1. PdSbO4 [I41md]: r²SCAN magnetisation 0.17 T, spin polarisation at Fermi level 99 %